{"formula": "Pb6 S7 Zn1", "sg": "R-3m, #166", "xc": "GGA-PBEsol", "cell volume (hexagonal axes) [Å³]": 1013, "number of formula units Z": 3}
{"formula": "Hf3PtSe8", "sg": "P-3m1", "xc": "r2SCAN+D3(BJ)", "unit cell volume [Å³]": 290.6, "number of formula units Z": 1, "volume per atom [Å³]": 24.22}
{"formula": "Al1 Mo2 Rh1", "sg": "Pmmm, #47", "xc": "PET-OMAD-S (machine-learned potential)", "unit cell volume (Z = 1) [Å³]": 58.10}
{"formula": "Cu1 In2 Ni2", "sg": "P3m1, #156", "xc": "HSE", "volume of the unit cell [Å³]": 80.02, "number of atoms in the cell": 5, "volume per atom [Å³]": 16.00}
{"formula": "C2 Cs2 Pt1", "sg": "P-3m1, #164", "xc": "r²SCAN", "unit cell volume (5 atoms) [Å³]": 146.8}
{"formula": "As5 Nb6 P1", "sg": "C2, #5", "xc": "r²SCAN", "unit cell volume [Å³]": 419.1, "number of formula units Z": 2}
{"formula": "half-Heusler TiNiSb", "xc": "vdW-DF-cx", "conventional cell volume [Å³]": 203.9, "number of atoms in the cell": 12}
{"formula": "AgAlTe2", "sg": "P3m1", "xc": "vdW-DF3-opt1", "unit cell volume (Z = 1) [Å³]": 106.4}
{"formula": "BaZrPt", "sg": "P4/nmm", "xc": "GGA-PBEsol", "volume of the unit cell [Å³]": 166.1, "number of atoms in the cell": 6}
{"formula": "Mg2ZnPd", "sg": "Fm-3m", "xc": "GGA-PBE", "unit cell volume [Å³]": 269.4, "number of atoms in the cell": 16}
{"formula": "Hf2 N1", "sg": "Pnnm, #58", "xc": "MS0", "conventional cell volume [Å³]": 90.25, "number of formula units Z": 2}
{"formula": "NiCu2Al", "sg": "P3m1", "xc": "EAM (force field)", "cell volume [Å³]": 50.42, "number of formula units Z": 1}
{"formula": "F6 Ni1 Rh1", "sg": "R-3, #148", "xc": "PET-OMat-S (machine-learned potential)", "cell volume V (hexagonal axes) [Å³]": 303.1, "number of atoms in the cell": 24}
{"formula": "rock-salt NaF", "sg": "Fm-3m, #225", "xc": "GGA-PBE", "unit cell volume (8 atoms) [Å³]": 105.0}
{"formula": "O8 P2 V3", "sg": "R-3m, #166", "xc": "HSE", "unit-cell volume (hexagonal axes, 39 atoms) [Å³]": 400.1, "volume per atom [Å³]": 10.26}
{"formula": "Al1 P1", "sg": "Pbca, #61", "xc": "r2SCANh", "unit-cell volume (16 atoms) [Å³]": 342.9}